First-principles data

* Bi2 Cl1 O4 Sc1 (space group P4/mmm, tetragonal): HSE06 hybrid DFT calculated band gap 2.63 eV
* barium zinc vanadium oxide (BaZn2V2O8) (space group P-3, trigonal): HSE06 hybrid DFT calculated band gap 5.32 eV
* Br3 Cl3 Re1 V1 (space group P3, trigonal): r2SCAN+U calculated band gap 1.18 eV
* thallium manganese chloride (Tl2MnCl6) (space group I-4, tetragonal): r2SCAN+U calculated band gap 0.89 eV
* InS (space group P63/mmc), sheet, 4 layers: HSE06@PBE calculated band gap 1.76 eV; vs measured: bulk InS (orthorhombic, Pnnm): band gap 2.07 eV (4.2 K)
* Bi1 C1 Zr2 (space group P63/mmc, hexagonal): r2SCAN meta-GGA calculated band gap 0.00 eV
* T2-MgAl2C2, 4 GPa: r2SCAN meta-GGA calculated band gap 2.08 eV
* cubic VFeSb, 8 GPa: GW (G0W0 from PBE) calculated band gap 0.49 eV